First-principles data

Task: estimate the DFT (r2SCAN) result for orthorhombic lanthanum platinum oxide (LaPtO3) in Pbcm, #57.
Answer: net moment per formula unit 0.00 μB